Simulation summary

formula & space group & case & method & remark & result & experiment \\
\hline
AgCuGeSe$_{3}$ & Cc, no. 9 & antisite Cu on the Ag sublattice (CuAg), in the growth that favours it most & r2SCAN with HSE06 band edges & - & formation energy (charge 0, Fermi level at VBM) 0.07 eV & - \\
CaV$_{2}$O$_{6}$ & C2/m, no. 12 & p-type carriers & HSE06 with spin–orbit coupling & - & S (900 K, doping 1e+18 cm⁻³) 848 uV/K; S (900 K, doping 1e+19 cm⁻³) 649 uV/K; S (900 K, doping 1e+20 cm⁻³) 451 uV/K; S (900 K, doping 1e+21 cm⁻³) 252 uV/K & - \\
ErPt3Al5 & Pnma & - & r2SCAN & - & 44 component of the elastic stiffness tensor in Voigt notation 71.5 GPa; 55 component of the elastic stiffness tensor in Voigt notation 30.2 GPa; 66 component of the elastic stiffness tensor in Voigt notation 47.4 GPa & - \\
ferroelectric LiTaO$_{3}$ & - & on the r2SCAN structure & G0W0 from r2SCAN & - & calculated E$_{g}$ (direct) 5.92 eV & smallest direct gap = 4.9 eV (298 K) \\
Cu$_{2}$O & Imma, no. 74 & electrons in the conduction band & r2SCAN with spin–orbit coupling & The undoped crystal's own electrons and holes change the coefficient by 10 μV/K or more up to 10¹⁸ per cm³ at 300 K, up to 10¹⁹ at 600 K and up to 10¹⁹ at 900 K, and the second set's often at heavier doping and lower temperature too. Those values hang on the overlap, and on giving electrons and holes the same relaxation time. r2SCAN can close a real gap. HSE06 gives these bands a gap of 0.80 eV & S (900 K, doping 1e+18 cm⁻³) -65 uV/K; S (900 K, doping 1e+19 cm⁻³) -67 uV/K; S (900 K, doping 1e+20 cm⁻³) -60 uV/K & - \\
AgIn$_{2}$S$_{3}$Cl & R$\bar{3}$m, no. 166 & - & r2SCAN & - & DOS effective mass m$_{d}$* of the conduction band 0.19 mₑ; effective density of states at the conduction band edge at 300 K 2.2e+18 cm^-3; splitting between the lowest and second-lowest conduction bands 0.24 eV; effective mass (holes) 1.4 mₑ; density of states effective mass of holes 5.8 mₑ; effective valence band density of states (300 K) 3.5e+20 cm^-3 & - \\
PaRuGa2 & P21/m & - & r2SCAN & - & magnitude of C$_{Q}$(Ga) 21.4 MHz; highest nuclear quadrupole resonance frequency of gallium 11.6 MHz & - \\
Ti$_{7}$Sn$_{3}$O$_{20}$ & Cmmm, no. 65 & - & r2SCAN & - & ΔE$_{hull}$ 37 meV atom⁻¹; cohesive energy per atom 6.16 eV per atom; calculated density 5.13 g/cm^3; formation energy with SOC -2.850 eV per atom & - \\